{"formula": "orthorhombic BaBi4Ti4O15 (barium bismuth titanate)", "sg": "Cmc2_1", "xc": "r2SCAN", "calculated band gap [eV]": 3.05, "experiment": "optical gap = 3.2 eV (orthorhombic Aurivillius, direct, UV-vis absorption)"}
{"formula": "orthorhombic ordered Cd0.5Zn0.5Te", "sg": "Pna2_1", "xc": "LDA", "calculated band gap [eV]": 0.72}
{"formula": "Cs2CdCl3I", "sg": "I4mm", "xc": "HISS+SOC", "calculated band gap [eV]": 3.92}
{"formula": "trigonal V2GdK2RbO8", "sg": "P-3m1", "xc": "r2SCAN+U", "calculated band gap [eV]": 3.81}
{"formula": "monoclinic Na2Ti6O13 (sodium hexatitanate)", "sg": "C2/m", "xc": "HSE06", "calculated band gap [eV]": 4.65, "experiment": "band gap = 3.5 eV (powder)"}
{"formula": "infinite-layer NiLaO2", "xc": "HSE06", "calculated band gap [eV]": 0.00}
{"formula": "Ta3C2", "sg": "R-3m", "xc": "LDA (VWN)", "calculated band gap [eV]": 0.00}
{"formula": "NaF5", "sg": "I41/amd", "case": "at 20 GPa", "xc": "evGW0@PBEsol", "calculated band gap [eV]": 1.56}
{"formula": "orthorhombic Nb5H4", "sg": "Cccm", "xc": "r2SCAN", "calculated band gap [eV]": 0.00}
{"formula": "orthorhombic GeSe2 (germanium diselenide)", "sg": "Fdd2", "case": "(100) biaxial strain, ε = +2.4%", "xc": "TPSS", "calculated band gap [eV]": 1.72, "experiment": "unstrained GeSe2 (amorphous): optical gap = 2.18 eV (298 K, Tauc gap)"}
{"formula": "monoclinic CdLi2SiSe3Te", "sg": "Cm", "xc": "PBEsol+U", "calculated band gap [eV]": 1.37}
{"formula": "scheelite-type strontium molybdate", "xc": "HSE06", "calculated band gap [eV]": 5.41}
{"formula": "tetragonal SnZn2Hf3", "sg": "P4/mmm", "xc": "HSE06", "calculated band gap [eV]": 0.00}
{"formula": "rock-salt barium oxide", "case": "based on the r2SCAN crystal structure", "xc": "PBEsol with ACBN0's U's", "calculated band gap [eV]": 3.73, "experiment": "band gap = 3.8 eV"}
{"formula": "monoclinic ordered MgNi5As1.5P0.5", "sg": "C2", "xc": "PBEsol+DMFT", "calculated band gap [eV]": 0.00}
{"formula": "monoclinic CdCaNa2F6", "sg": "P2_1/c", "xc": "HSE06", "calculated band gap [eV]": 6.96}